Calculated properties

K3NaPa2Te6 in C2/m, No. 12 by r²SCAN+rVV10 -> cell volume 874.8 Å³, number of formula units Z 2
FePd in R-3m by EAM (force field) -> volume of the conventional unit cell (hexagonal axes) 79.69 Å³, number of atoms in the cell 6
LaPuS3 in Pnma, No. 62 by r2SCAN -> cell volume V (Z = 4) 483.0 Å³
Mg2Y6C in C2/m, No. 12 by PET-OMat-S (machine-learned potential) -> unit-cell volume 493.0 Å³, number of atoms in the cell 18
cubic lead hafnate by PET-OMat-S (machine-learned potential) -> unit cell volume 71.62 Å³, number of atoms in the cell 5
LaSnO in P4/nmm by SevenNet-0 (machine-learned potential) -> unit cell volume 141.0 Å³, number of atoms in the cell 6
PtS2O6F2 in P-3, No. 147 by rev-vdW-DF2 -> unit cell volume 153.0 Å³, number of formula units Z 1, volume per atom 13.91 Å³
CdHgGe2P3As in P1, No. 1 by PBEsol -> cell volume V 182.8 Å³, number of formula units Z 1
CaGa2Sb2O7 in R32, No. 155 by r²SCAN+rVV10 -> volume of the unit cell (hexagonal axes, Z = 3) 560.5 Å³
AgGa3Al6 in Cmc21 by r2SCAN -> unit-cell volume (40 atoms) 705.2 Å³
ZrPI in P3m1, No. 156 by LDA -> unit cell volume 76.29 Å³, number of atoms in the cell 3
NbAl7 in P2/m by PBEsol -> cell volume 129.7 Å³, number of formula units Z 1
Ni6Ge2P in P-62m, No. 189 by PBEsol -> unit cell volume 102.1 Å³, number of formula units Z 1
rutile tin dioxide in P42/mnm, No. 136 by LDA -> volume of the unit cell 70.34 Å³, number of formula units Z 2
NaVMoO6 in Cm, No. 8 by r2SCAN -> conventional cell volume 231.5 Å³, number of atoms in the cell 18
Tl4Cl3Br in Pmmm by LDA -> unit cell volume 208.7 Å³, number of formula units Z 1
HfZr2O6 in P-3m1, No. 164 by PBEsol -> unit cell volume (Z = 1) 97.01 Å³
Se (selenium) in P2/c, No. 13 by r²SCAN+rVV10 -> cell volume (6 atoms) 168.5 Å³, volume per atom 28.09 Å³
MgCd3Ti4N8 in P1 by HSE06 -> volume of the conventional unit cell 215.8 Å³, number of formula units Z 1, volume per atom 13.49 Å³
Ga2InNSb2 in Imm2, No. 44 by LDA -> volume of the conventional unit cell 272.5 Å³, number of formula units Z 2
Zr5Ir3B in P63/mcm, No. 193 by r2SCAN -> unit-cell volume (Z = 2) 318.8 Å³
Co2AgCuSn4 in P2/m, No. 10 by PET-OMat-S (machine-learned potential) -> unit-cell volume (8 atoms) 153.8 Å³
GdPS4 (gadolinium thiophosphate) in I41/acd, No. 142 by r2SCAN -> conventional cell volume 2241 Å³, number of atoms in the cell 96
C5H6N2NiO6 in P-1, No. 2 by r²SCAN+U+rVV10 -> conventional cell volume (40 atoms) 368.4 Å³, volume per atom 9.210 Å³